Simulation summary

With r2SCAN+U, we obtain for V₂Ca₂O₇ [C2/m] a volume increase of the Li-filled structure relative to the unfilled host of -0.9 %, a mean lithium intercalation potential of 1.61 V, an energy of the Li-filled structure relative to competing phases of 72 meV atom⁻¹, an incorporated Li content x (atoms/f.u.) of 2 and an average binding energy of interstitial Li of 1.61 eV.